Simulation summary

vanadium oxysulfate (VO(SO4)) (No. 129) / DFT-HSE06 / theoretical minimum direct energy gap 3.95 eV / volumetric mass density 3.20 g/cm³ / energy above the lowest-energy combination of other phases 15 meV per atom [measured: VO(SO4) (α, P4/n): density = 3.36 g/cm³ (powder, X-ray density)]
Pd4PtSn10 (No. 166) / DFT-r2SCAN / reflectance at a wavelength of 450 nm 63 % / reflectance at a wavelength of 550 nm 67 % / reflectance at a wavelength of 633 nm 63 % / reflectance at a wavelength of 650 nm 62 %
AgSnTe3 (No. 12) / r²SCAN+rVV10 / Drude plasma energy ħΩ_p 1.29 eV / Fermi velocity v_F (rms) 3.70 ×10⁵ m/s / figure of merit ρ_0λ 115 ×10⁻¹⁶ Ω m² / smallest intraband plasma frequency 0.72 eV / maximum plasma frequency 1.89 eV / electrical resistivity times electron mean free path (ρ·λ) for transport along the best axis 58.4 ×10⁻¹⁶ Ω m²
hcp yttrium (No. 194) / DFT-r2SCAN / J_s 0.24 T / DOS spin polarization at E_F -7 %
Ca4PTe2Cl (I4/mmm) / DFT-HSE06 / theoretical direct band gap 2.543 eV
barium hydride iodide (001) deposited on barium stannate (100) / r²SCAN+rVV10 / interface separation energy 0.299 J/m² / smallest cross-interface atomic separation 3.07 angstrom / interface dipole -0.166 eV
Co2Al2SiGe (No. 74) / DFT-r2SCAN / magnetic moment per atom 0.17 μB per atom
Mg3BN3 (P63/mmc), electrons / HSE06+SOC / absolute Seebeck coefficient S(T = 600 K) at doping level N = 1e+18 cm⁻³ -455 uV/K / absolute Seebeck coefficient S(T = 600 K) at doping level N = 1e+19 cm⁻³ -262 uV/K / absolute Seebeck coefficient S(T = 600 K) at doping level N = 1e+20 cm⁻³ -95 uV/K
MnPd5Si (No. 123), +3.6% (001) biaxial strain / MS1 / electronic density of states near the Fermi level (within about 0.2 eV) 0.375 states/eV per atom / spin polarization near E_F 3.21 % / largest local magnetic moment (spin contribution) 4.140 Bohr magnetons
(10-10)-oriented Ta2VFe3 surface (No. 194), film thickness 4.2 Å / DFT-PBEsol / magnetic moment per atom 0.81 μB per atom
SbTeBr (No. 62) / r²SCAN+D4 / K_0 18 GPa
Nb4B2SnP (P-6m2) / DFT-PBEsol / lowest q = 0 optical phonon frequency ν_opt (minus sign if imaginary) 91.77 cm^-1 / phonon-limited basal-plane resistivity at 300 K 22.43 μΩ-cm / phonon-limited resistivity along the c axis at 300 K 22.28 μΩ-cm / total EPC strength λ 0.253 / electronic MFP λ_e (T = 300 K) 8.916 nm
FrCu2Cl6 (No. 12) / r²SCAN+rVV10 shifted to the HSE06 gap / theoretical onset–gap separation (E_onset − E_gap) 0.04 eV / direct optical absorption onset E_onset at 10 μm⁻¹ 0.70 eV / maximum theoretical PV efficiency for a 0.5-micrometer-thick absorber (direct absorption only) 18.4 %
a-Sb11Se89 / r²SCAN+rVV10 / gravimetric density 4.496 g/cm³ / tensile modulus 13.570 GPa / average bond distance 2.456 angstrom
MgNbF6 (No. 12) / DFT-r2SCAN / local magnetic moment on Nb 0.49 Bohr magnetons
NaCl-type lanthanum monotelluride / PBEsol+SOC / Fermi velocity v_F (rms) 0.65 ×10⁶ m/s / logarithmic average phonon frequency ω_log 9.1 meV / Allen–Dynes root-mean-square phonon frequency ω_2 11 meV / λ⟨(ħω)²⟩ 48 meV² / λ-weighted median phonon energy 9.6 meV / maximum phonon energy 19 meV
Sr3LaAl8 (P3m1) / DFT-r2SCAN / NN Al–Al separation 2.86 angstrom / distance between the nearest lanthanum and aluminum atoms 3.36 angstrom / distance between the nearest strontium and aluminum atoms 3.37 angstrom
wolframite-type scandium orthotantalate, substitutional Re on the Sc site (ReSc), on 1 of 4 sublattice sites / DFT-PBEsol / net spin magnetic moment per cell 2 Bohr magnetons
Te4O6Cl3F (No. 1) / rev-vdW-DF2 (remark: doubtful: the cell and its end members may not have kept one structure) / mixing energy relative to Te2O3F2 and Te2O3Cl2 in the P-1 structure 12.81 meV per atom
Fe14AlPb (Cmmm) / DFT-HSE06 (remark: doubtful: the cell isn't fully relaxed) / magnetic moment per atom 2.59 μB per atom
Ni2In-type Rb2S (P63/mmc) / r²SCAN+rVV10 / K_0 22 GPa
Y2MnO2Se2 (No. 115) / r²SCAN and HSE06 / frequency ω of the strongest infrared-active mode 381 cm^-1 / I_IR of the strongest band 2640 km/mol / infrared intensity sum 4779 km/mol / highest longitudinal-optic (LO) polar mode frequency 592 cm^-1
Ba2CaOsO6 (Fm-3m) / Meep, on r²SCAN / ER of the wire-grid polarizer (WGP) at 365 nm 12.8 dB / TM transmittance of the wire-grid polarizer at 365 nm 73 %
YAlWO6 (No. 163), temperature: 300 K / DFT-r2SCAN / upper cut-off frequency enclosing 50% of the integrated spectral thermal conductivity κ(ω) for 100 nm grains 81 cm^-1 / upper cut-off frequency enclosing 90% of the integrated spectral thermal conductivity κ(ω) for 100 nm grains 224 cm^-1